- TiTaB2 (space group Amm2): r2SCAN cell length a 3.086 angstrom, unit-cell edge length b 3.276 angstrom, c 8.602 angstrom, density ρ 9.563 g/cm3, average distance from each atom to its closest neighbor 2.108 angstrom